Computed values

Q: What does r²SCAN+U give for tetragonal NbTiSr2O6 (P4/mmm)?
A: The ⟨ε2^inter⟩ (800–2500 nm) is 0.18.

Q: What does DFT-r2SCAN give for a self-trapped electron in CoAsS (Pmn21) (remark: no self-trapped carrier was found)?
A: The EST is 0.00 eV.

Task: estimate the r²SCAN+D3(BJ) result for 1T-HfSe2 (P-3m1).
Answer: lowest optical phonon frequency at Γ (imaginary shown as negative) 105.8 1/cm, Tr(κL)/3 at room temperature 8.970 W/m·K, lattice contribution to the thermal conductivity normal to the c axis at room temperature 12.43 W/m·K, phonon thermal conductivity along the c-axis at room temperature 2.057 W/m·K and mean phonon thermal conductivity κph at room temperature, excluding phonon-isotope scattering 9.070 W/m·K

Q: What does DFT-r2SCAN give for orthorhombic Pd2HoSi (Pnma)?
A: The second-order elastic constant C44 is 46.2 GPa, the second-order elastic constant C55 is 65.8 GPa and the second-order elastic constant C66 is 55.0 GPa.

Q: What does r²SCAN+rVV10 give for monoclinic LaTl3Br6 (P2_1/c)?
A: The energy above the hull (EAH) is 60 meV atom⁻¹, the E_coh per atom is 3.47 eV/atom, the mass per unit volume is 5.67 g/cm3 and the formation energy with SOC is -1.401 eV/atom.

Q: What does DD-RSH-CAM give for a Pt interstitial defect (Pt_i) in beta-Si3N4 (remark: further charges may be stable)?
A: The E(2-/0) - E_VBM is 5.07 eV and the E_CBM - E(2-/0) is 1.85 eV.

Task: estimate the DFT-PBEsol result for a neutral Zr antisite on the Pd site (Zr_Pd) in cubic InPdZrLi (F-43m) (32-site supercell) (remark: doubtful: the moment doesn't fit the electron count, so bands are partly filled on this k-mesh).
Answer: total spin magnetic moment of the cell 3.482 Bohr magnetons and maximum local spin moment 0.805 Bohr magnetons

Q: What does r²SCAN+rVV10, against HSE06's band edges give for an In substitutional on Sn (In_Sn) in monoclinic Sn2AlAgS4 (P2_1/c)?
A: The donor ionization energy ΔED from the conduction band edge is 1.63 eV, the energy of the defect's acceptor level (E_VBM = 0) is 0.97 eV and the deepest defect transition level, from the nearer of the VBM and CBM is 0.97 eV.

Task: estimate the r²SCAN+U result for Ca2MgFe(CO3)4 (P-1).
Answer: mean Ca on-site force constant 124 N/m, mean Mg on-site force constant 153 N/m, mean Fe on-site force constant 163 N/m, mean C on-site force constant 902 N/m and mean O on-site force constant 398 N/m

Q: What does DFT-r2SCAN give for MgAu7Ga2Bi2 (C2/m)?
A: The Vzz(Mg) is 0.23 ×10²¹ V/m², the Mg quadrupolar asymmetry parameter ηQ is 0.02, the magnitude of CQ(Mg) is 1.11 MHz, the maximum magnesium nuclear quadrupole resonance (NQR) frequency is 0.334 MHz, the Vzz(Ga) is -6.82 ×10²¹ V/m² and the Ga quadrupolar asymmetry parameter ηQ is 0.16.

Task: estimate the DFT-r2SCAN result for monoclinic Zn3Cu7 (C2/m).
Answer: ρλ along the worst axis 7.71 ×10⁻¹⁶ Ω m²

Task: estimate the DFT-r2SCAN result for hexagonal MnYGe3 (P6_3/mmc).
Answer: volume per atom 18.7 Å3/atom

Task: estimate the DFT-r2SCAN result for monoclinic Ag3Au2Ni4 (C2/m).
Answer: mean distance d_avg of the 12 nearest atoms from the Ni site 2.720 Å

Q: What does DFT-r2SCAN give for trigonal Rb3NaC2O6 (P-3m1)?
A: The Vzz(O) is -12.9 ×10²¹ V/m², the O quadrupolar asymmetry parameter ηQ is 0.90, the magnitude of CQ(O) is 7.96 MHz and the maximum oxygen nuclear quadrupole resonance (NQR) frequency is 2.14 MHz.

Q: What does r²SCAN+rVV10 give for orthorhombic PuCuNaTe3 (Cmcm)?
A: The net magnetic moment μ is 0.00 μB per atom.

Q: What does DFT-r2SCAN give for a (0001)-oriented rhombohedral CoFeSi2 surface (R3)?
A: The γ_surf is 2.24 J m-2.

Q: What does DFT (LDA) give for rhombohedral Ge2SeTe (R3m) (ε_[1-100] = +1.5%, uniaxial)?
A: The lowest optical phonon frequency at Γ (imaginary shown as negative) is 58.51 1/cm.

Q: What does DFT-r2SCAN give for Y3IrO7 (P21/m)?
A: The shear modulus μ is 82.3 GPa, the Young's modulus of elasticity is 210 GPa, the Poisson's coefficient ν is 0.28, the mass per unit volume is 6.76 g/cm3, the B is 151 GPa and the universal elastic anisotropy index is 0.29.

Q: What does DFT-r2SCAN give for tetragonal InCu4Ti3 (P4/mmm)?
A: The intensity reflection coefficient at 450 nm is 40 %, the intensity reflection coefficient at 550 nm is 47 %, the intensity reflection coefficient at 633 nm is 51 % and the intensity reflection coefficient at 650 nm is 52 %.

Task: estimate the DFT-r2SCAN result for Li2BeCl4 (I-42m).
Answer: energy above the hull (EAH) 6 meV atom⁻¹, E_coh per atom 3.63 eV/atom and mass per unit volume 1.80 g/cm3

Task: estimate the DFT-r2SCAN result for triclinic GaPSeS3 (P1) (remark: signs depend on the cell's orientation).
Answer: piezoelectric strain constant d11 1.0 pC/N, piezoelectric strain constant d12 0.6 pC/N, piezoelectric strain constant d13 -0.9 pC/N, piezoelectric strain constant d14 1.1 pC/N, piezoelectric strain constant d15 1.9 pC/N and piezoelectric strain constant d16 0.3 pC/N

Task: estimate the r²SCAN+rVV10 result for K2ZrTe3 (P21/c).
Answer: dNN(Zr–Te) 2.84 Å and dNN(K–Te) 3.36 Å

Task: estimate the r²SCAN+rVV10 with HSE06 band edges result for P63/mmc Cr2AlC(10-10) on C2/c Ba2ZnO3(010) (remark: this method failed a lab check: a barrier's change between two metals on one substrate).
Answer: n-type Schottky barrier height 1.44 eV and p-type Schottky barrier height 3.03 eV

Task: estimate the SevenNet-l3i5 (machine-learned potential) result for rhombohedral SnAl2ZnO6 (R3) (R3 site ordering, fraction of unlike pairs = 77%).
Answer: compression modulus 185 GPa